orthorhombic RhInCu₂ in Pmm2 by WC → volume of the conventional unit cell (8 atoms) 114.6 Å³
orthorhombic V₃B₄ in Immm by DFT-r2SCAN → volume of the conventional unit cell 118.1 Å³, number of formula units Z 2